First-principles data

We ran HSE06 + SOC on In0.3125Ga0.6875As/In0.625Ga0.375As0.5P0.5 on In0.25Al0.75As(001) and found that its conduction band discontinuity ΔE_c (positive if higher in the second layer) is 0.127 eV, its valence band discontinuity ΔE_v (positive if higher in the first layer) is 0.187 eV, its calculated band gap E_g of the first layer is 0.801 eV and its calculated band gap E_g of the second layer is 1.12 eV.
We ran HSE06 + SOC on the SiGe (25% Ge)/Si0.34375Ge0.625Sn0.03125 interface on a (001) Si0.75Ge0.25 substrate and found that its conduction band discontinuity ΔE_c (positive if higher in the second layer) is 0.167 eV, its valence band discontinuity ΔE_v (positive if higher in the first layer) is -0.506 eV, its calculated band gap E_g of the first layer is 1.020 eV and its calculated band gap E_g of the second layer is 0.681 eV.